Formula & Symmetry & Method & Result \\
\hline
KRb3Br4F4 & Amm2 & DFT (PBEsol) & cell volume (24 atoms) 614.5 Å³ \\
orthorhombic CdSe$_{3}$Sn$_{3}$Te & Amm2, No. 38 & PET-MAD-S 1.6 (machine-learned potential) & volume of the conventional unit cell (Z = 2) 444.4 Å³ \\
tetragonal Cu$_{2}$HfRh$_{4}$Zr$_{5}$ & I4mm, No. 107 & r²SCAN+SOC & unit-cell volume 418.5 Å³; number of atoms in the cell 24 \\
monoclinic C$_{4}$CrCuSc$_{4}$ & Cm, No. 8 & r2SCAN meta-GGA & cell volume (Z = 2) 273.4 Å³ \\
rhombohedral Ge$_{2}$Se$_{6}$SnTi & R3, No. 146 & r²SCAN+rVV10 & volume of the conventional unit cell (hexagonal axes, 30 atoms) 757.2 Å³ \\
ThNF & R-3m & r²SCAN+rVV10 & unit cell volume (hexagonal axes) 853.7 Å³; number of atoms in the cell 54 \\
monoclinic Li$_{3}$Mn$_{5}$O$_{12}$Tl$_{4}$ & C2/m, No. 12 & PBE+U & volume of the unit cell (Z = 2) 591.8 Å³ \\
tetragonal BaNb$_{5}$O$_{8}$ & P4/m, No. 83 & r2SCAN meta-GGA & cell volume V 180.7 Å³; number of formula units Z 1; volume per atom 12.90 Å³ \\
tetragonal Fe$_{3}$Mn$_{5}$Si$_{16}$ & P4/mmm, No. 123 & r2SCAN meta-GGA & volume of the conventional unit cell 302.4 Å³; number of atoms in the cell 24; volume per atom 12.60 Å³ \\
MoSi2-type Ni$_{2}$Ta & - & PET-MAD-S 1.6 (machine-learned potential) & unit cell volume 77.51 Å³; number of formula units Z 2; volume per atom 12.92 Å³ \\
NdFe4Al8 & I4/mmm & DFT (PBE) & volume of the unit cell (26 atoms) 388.2 Å³ \\
CaMg8Ni4 & I4/mmm & r2SCAN meta-GGA & unit cell volume 458.1 Å³; number of formula units Z 2 \\